DFT results

| Crystal | Space group | Method | Zero-point volume expansion [% of volume] | Equilibrium volume at 300 K [Å³/atom] | Theoretical density at a temperature of 300 K [g/cm³] | Static bulk modulus B_0 [GPa] | Bulk modulus K at T = 0 K [GPa] | Bulk modulus K at T = 300 K [GPa] |
|---|---|---|---|---|---|---|---|---|
| YCo12B6 | R-3m | r2SCAN meta-GGA | 0.73 | 9.88 | 7.62 | 220 | 214 | 210 |